Within r2SCAN+U, TlPu2Br6 [P-31m] is found to have a net magnetic moment of 11.00 μB per formula unit.